At the PBEsol level, marcasite-type ruthenium diantimonide shows a unit cell volume (Z = 2) of 126.0 Å³.
At the r2SCAN level, Ti3FeCoIr [I4/mmm] shows a unit cell volume of 333.5 Å³, a number of atoms in the cell of 24 and a volume per atom of 13.90 Å³.
According to r2SCAN+rVV10, triclinic C6H6AgN3O5 [P-1, triclinic] has a unit cell volume of 395.6 Å³ and a number of formula units Z of 2.
At the PBEsol level, SrNbO3 [R-3m] shows a unit cell volume (hexagonal axes, 15 atoms) of 194.6 Å³.
According to LDA, TiSn2SSe5 [P3m1] has a unit cell volume of 204.0 Å³ and a number of atoms in the cell of 9.
At the r2SCAN level, cubic tin(IV) sulfide (SnS2) [Fd-3m, cubic] shows a unit cell volume (Z = 16) of 1138 Å³.
According to PBEsol, monoclinic HgAg2GeSSe3 [Cm, monoclinic] has a unit cell volume of 399.6 Å³, a number of atoms in the cell of 16 and a volume per atom of 24.97 Å³.
According to PET-OMat-S (machine-learned potential), orthorhombic Ti2WGe3 [Amm2, orthorhombic] has a unit cell volume (12 atoms) of 191.0 Å³.
At the r2SCAN+rVV10 level, monoclinic Er2PmTl3Se6 [C2/m, monoclinic] shows a unit cell volume (Z = 2) of 685.9 Å³.
According to r2SCAN, orthorhombic PtRhNb14 [Cmmm, orthorhombic] has a unit cell volume of 559.4 Å³ and a number of formula units Z of 2.
At the r2SCAN level, tetragonal Rh2Ti2SbAs [P-4m2, tetragonal] shows a unit cell volume of 107.2 Å³, a number of formula units Z of 1 and a volume per atom of 17.86 Å³.
At the HSE06 level, Zn2TeO5 [Cmcm] shows a unit cell volume (32 atoms) of 395.5 Å³ and a volume per atom of 12.36 Å³.
According to PBE, Ba2OI2 [Ibam] has a unit cell volume of 744.0 Å³, a number of atoms in the cell of 20 and a volume per atom of 37.20 Å³.
At the r2SCAN level, Bi3O3(AsO4) [R3m] shows a unit cell volume (hexagonal axes, Z = 3) of 511.8 Å³.
According to optPBE-vdW, tetragonal In3AgFe2 [P4/mmm, tetragonal] has a unit cell volume of 108.4 Å³, a number of formula units Z of 1 and a volume per atom of 18.07 Å³.
According to PBEsol, rhombohedral Cd3ZnTe3Se [R3m, rhombohedral] has a unit cell volume (hexagonal axes) of 736.3 Å³ and a number of formula units Z of 3.